{"compound": "Ag3TaTe4", "space_group": "P-43m", "method": "r2SCAN+rVV10", "volume of the conventional unit cell (Z = 1) [Å³]": 256.6, "volume per atom [Å³]": 32.07}
{"compound": "CaScPt2Zn", "space_group": "I-4m2", "method": "r2SCAN", "cell volume (Z = 2) [Å³]": 201.4}
{"compound": "Nb4SnC2P", "space_group": "P-6m2", "method": "HISS", "cell volume V (8 atoms) [Å³]": 115.5}
{"compound": "La3Ru7", "space_group": "P321, #150", "method": "r2SCAN", "cell volume [Å³]": 1604, "number of atoms in the cell": 80}
{"compound": "ZnSnSb2", "space_group": "Fdd2", "method": "r2SCAN", "unit-cell volume [Å³]": 1010, "number of atoms in the cell": 32}
{"compound": "Zr3Bi2", "space_group": "R-3m, #166", "method": "PBEsol", "unit-cell volume (hexagonal axes) [Å³]": 747.7, "number of atoms in the cell": 30, "volume per atom [Å³]": 24.92}
{"compound": "Ti4InSnC2", "space_group": "P-6m2, #187", "method": "SCAN", "cell volume (8 atoms) [Å³]": 118.5, "volume per atom [Å³]": 14.81}
{"compound": "Na4MgGe2Se6", "space_group": "C2", "method": "HSE06", "unit cell volume [Å³]": 635.7, "number of formula units Z": 2}
{"compound": "C14H16N2O4", "space_group": "Pc, #7", "method": "r2SCAN+rVV10", "conventional cell volume (Z = 2) [Å³]": 643.0, "volume per atom [Å³]": 8.930}
{"compound": "ZrSi3C2Ge2", "space_group": "R3m, #160", "method": "PBEsol", "unit-cell volume (hexagonal axes, 24 atoms) [Å³]": 356.4, "volume per atom [Å³]": 14.85}
{"compound": "HfMo5CN5", "space_group": "P3m1", "method": "MACE-MPA-0 (machine-learned potential)", "conventional cell volume (12 atoms) [Å³]": 125.2}
{"compound": "HfPN3", "space_group": "Amm2, #38", "method": "AM05", "cell volume V (10 atoms) [Å³]": 141.8}
{"compound": "wilkmanite (Ni3Se4)", "space_group": "C2/m, #12", "method": "r2SCAN", "conventional cell volume [Å³]": 232.3, "number of atoms in the cell": 14}
{"compound": "ordered Cd0.25Zn0.75Se0.25Te0.5S0.25", "space_group": "Pm, #6", "method": "PET-MAD-S 1.6 (machine-learned potential)", "cell volume V [Å³]": 209.7, "number of atoms in the cell": 8}
{"compound": "Zn3TeS2", "space_group": "Imm2", "method": "HSE06", "unit-cell volume [Å³]": 272.2, "number of atoms in the cell": 12}
{"compound": "ordered MgTe0.25S0.25Se0.5", "space_group": "Pm, #6", "method": "PBEsol", "unit cell volume (8 atoms) [Å³]": 214.0}